1. ZrMoSe3Te in P3m1, at 2 GPa: LDA volume 21.1 Å³ per atom
2. W3Mo13 in Amm2: r2SCAN density of states at the Fermi energy 0.48 per eV per atom
3. GaAl3PAs3 in Amm2, -1.5% biaxial strain in the (001) plane: GFN1-xTB (tight binding) strain energy per atom 2.798 meV/atom, average in-plane stress (tensile positive) -1.396 GPa
4. orthorhombic dibarium silicate in Pnma, substitutional carbon on the oxygen site, site 4c at 0.49 0.25 0.58: r2SCAN with HSE06 band edges (-1/-2) double acceptor level above the valence band 4.43 eV, (-1/-2) double acceptor level below the conduction band 1.99 eV
5. barium calcium platinum oxide (BaCaPtO3) in C2/m: DD-PBE0+SOC calculated smallest valence-to-conduction band gap at the same k-point 2.100 eV
6. Pd(O2)F2 in P-1: r2SCAN+rVV10 energy above the ground-state hull 38 meV/atom, cohesive energy per atom 3.27 eV per atom, density ρ 4.78 g/cc
7. Sr2CuZnGa2 in Ibam: r2SCAN electric field gradient Vzz at Sr 1.46 ×10²¹ V/m², Sr-site field-gradient asymmetry parameter 0.02, size of the Sr NMR quadrupolar coupling CQ 10.8 MHz, highest pure quadrupole resonance frequency of strontium 1.80 MHz, electric field gradient Vzz at Cu -0.36 ×10²¹ V/m², Cu-site field-gradient asymmetry parameter 0.57
8. Sc2InB2 in Cmmm: r2SCAN elastic modulus c44 120 GPa, elastic modulus c55 128 GPa, elastic modulus c66 123 GPa
9. B8 baria, -1% biaxial strain in the (10-10) plane: r2SCAN strain energy per atom 1.946 meV/atom, average in-plane stress (tensile positive) -1.359 GPa
10. La3PdZn intermetallic in C2/m, (110) face, 10.4 Å film: SG4 N(E) within ~0.2 eV of EF 0.971 states/eV per atom
11. chromium cobalt hydride (CrCoH) in Pmma: r2SCAN plasma energy 2.72 eV, rms band velocity at the Fermi level 2.82 ×10⁵ m/s, λ × ρ0 19.4 ×10⁻¹⁶ Ω m², plasma frequency along the direction where it is lowest 2.39 eV, largest intraband plasma frequency 3.01 eV, resistivity–mean free path product along the best axis 16.1 ×10⁻¹⁶ Ω m²
12. Ag3In8Ga intermetallic in C2, (13-1) face: r2SCAN γ_surf 0.58 J/m^2
13. SrPdP2O6 in R3: MACE-MPA-0 (machine-learned potential) (remark: doubtful: it relaxed to a cell whose proportions differ from the given one's by over 8%) volume 19.7 Å³ per atom
14. c-BN(110) covered by LaRh(010), fit 2: r2SCAN+rVV10 shortest film–substrate distance 2.17 angstrom, interface dipole -1.61 eV
15. Ba2Fe2O5 in P4/mmm, spins up-down-up-down: HSE06 net spin moment 0.00 μB/atom
16. BaZnAsF in P4/nmm, substitutional lithium on the zinc site, in the growth that favours it most: r2SCAN with HSE06 band edges defect formation energy ΔHD,q (q = 0, EF = EV) 0.34 eV, defect formation energy ΔHD,q (q = -1, EF = EV) 0.37 eV
17. In2TeSe in Cm, 2D slab, 2 layers: rVV10 energy of cleavage 0.47 J/m^2
18. film of TcP3(100) on BiTaO4(110): r2SCAN+rVV10 with HSE06 band edges valence band lineup (TcP3 measured from BiTaO4) 2.19 eV, conduction band lineup (TcP3 measured from BiTaO4) -1.08 eV
19. Y3IrPd2Al3 intermetallic in P-62m, (10-10) face, 18.1 Å film: r2SCAN γ_surf 1.37 J/m^2
20. yttrium hafnium aluminum nitride (Y2Hf4Al3N3) in C2/c: r2SCAN total spin moment M_spin with spin–orbit coupling (SOC) 0.61 μB per formula unit
21. copper magnesium oxide (CuMg7O8) in P4/mmm: HSE06 minimum electron effective mass m*e,min over all directions 0.81 m_e, maximum electron effective mass m*e,max over all directions 6.5 m_e, me* (DOS) 0.88 m_e, 300 K effective density of conduction-band states NC 2.1e+19 per cm³, hole effective mass 0.77 m_e, minimum hole effective mass over all directions 0.51 m_e
22. barium strontium oxide (Ba4SrO5) in I4/m, substitutional nitrogen on the oxygen site, site 2b at 0 0 0.5: HSE06 (0/-1) acceptor level above the valence band 2.22 eV, (0/-1) acceptor level below the conduction band 1.27 eV
23. CaB6 in Pm-3m: vdW-DF3-opt2 elastic stiffness coefficient c33 443 GPa, elastic stiffness coefficient c44 39.6 GPa, elastic stiffness coefficient c66 39.6 GPa
24. magnesium nickel manganese oxide (MgNiMn3O8) in R-3m: r2SCAN+U compression modulus 118 GPa